Simulation summary

full matrix elements in PBEsol, on HSE06's bands run on Li2MgSiTe4 in I-42m, tetragonal finished: electron mobility μe (full matrix elements) = 130 cm²/(V s)